Calculations on a (10-1)-oriented surface of La₆Bi₅Te (lanthanum bismuth telluride) (C2/m) (La₆Bi₅Te-terminated, with La₆Bi₅Te beneath) with r²SCAN+rVV10 yield a work function of 3.40 eV.